Calculated properties

| Crystal | Space group | System | Functional | Energy of mixing [meV atom⁻¹] | Symmetric Margules parameter W [eV per shared site] | net spin magnetic moment per atom [μB per atom] | Mass per unit volume [g/cc] | V/V_Vegard − 1 [%] |
|---|---|---|---|---|---|---|---|---|
| GdAl0.875Ga0.125O3 | Pnma | random alloy | DFT-r2SCAN | 3.2 | 0.145 | 0.00 | 7.53 | 0.1 |